Simulation summary

compound & symmetry & functional & result \\
\hline
cubic PdS2 & - & r2SCAN meta-GGA & unit cell volume 207.9 Å³; number of atoms in the cell 12 \\
CdK2Se2O6 & R-3m & GGA-PBEsol & unit-cell volume (hexagonal axes) 532.7 Å³; number of formula units Z 3 \\
Ir5Mo4Mg & P4/mmm & r2SCAN meta-GGA & unit cell volume (Z = 1) 148.0 Å³; volume per atom 14.80 Å³ \\
MoTa2S6 & P63/mcm & GGA-PBE & volume of the conventional unit cell 389.3 Å³; number of atoms in the cell 18 \\
RhSbS & P213 & r2SCAN meta-GGA & cell volume V (Z = 4) 223.6 Å³ \\
2H-LiNbSe2 & P63/mmc & r2SCAN meta-GGA & cell volume V (Z = 2) 145.8 Å³; volume per atom 18.23 Å³ \\
TiSi2C3 & P3m1 & GGA-PBEsol & conventional cell volume 134.0 Å³; number of atoms in the cell 12 \\
SrZnInAl2 & Imm2 & r2SCAN meta-GGA & cell volume 225.6 Å³; number of atoms in the cell 10; volume per atom 22.56 Å³ \\
Tl3AsSe3 & R3m & r2SCAN+rVV10 & unit-cell volume (hexagonal axes) 604.0 Å³; number of atoms in the cell 21 \\
pseudobrookite-type TiSc2O5 & - & r2SCAN meta-GGA & cell volume V 399.7 Å³; number of atoms in the cell 32 \\
Be4SO3 & P-43m & SevenNet-l3i5+D3(BJ) (machine-learned potential) & volume of the conventional unit cell 63.96 Å³; number of atoms in the cell 8; volume per atom 7.995 Å³ \\
spinel Ga2CdO4 & Fd-3m & GGA-PBE & unit-cell volume 667.0 Å³; number of atoms in the cell 56; volume per atom 11.91 Å³ \\
Au2Y & I4/mmm & r2SCAN meta-GGA & unit cell volume 125.3 Å³; number of atoms in the cell 6; volume per atom 20.88 Å³ \\
Sn5Ga4Hf12B12 & P321 & r2SCAN meta-GGA & cell volume (Z = 1) 495.3 Å³; volume per atom 15.01 Å³ \\
Cr4NbHf & F-43m & GGA-PBEsol & unit cell volume 333.6 Å³; number of atoms in the cell 24; volume per atom 13.90 Å³ \\
AgNiO2 & P2/m & GGA-PBEsol & volume of the conventional unit cell 90.71 Å³; number of formula units Z 2 \\
B4Se4Cl3F & Amm2 & DFT-LDA & volume of the conventional unit cell 527.0 Å³; number of formula units Z 2 \\
RhCaC & P42/mmc & GGA-PBEsol & unit cell volume 97.06 Å³; number of formula units Z 2 \\
PtHfS4 & P2/m & PBE+D3(BJ) & unit cell volume 118.4 Å³; number of atoms in the cell 6; volume per atom 19.74 Å³ \\
SnHfLiS4 & Imma & r2SCAN meta-GGA & cell volume V 622.7 Å³; number of formula units Z 4 \\
InAl3P2Sb2 & Cmm2 & r2SCAN meta-GGA & conventional cell volume (16 atoms) 414.6 Å³; volume per atom 25.92 Å³ \\
ZnBa4O5 & I4 & r2SCAN meta-GGA & unit cell volume 383.5 Å³; number of atoms in the cell 20; volume per atom 19.18 Å³ \\
A15 PtV3 & Pm-3n & r2SCAN meta-GGA & volume of the conventional unit cell (Z = 2) 109.5 Å³; volume per atom 13.68 Å³ \\
MgZnTi2O6 & R3 & PBEsol+U & cell volume (hexagonal axes, 30 atoms) 309.2 Å³; volume per atom 10.31 Å³ \\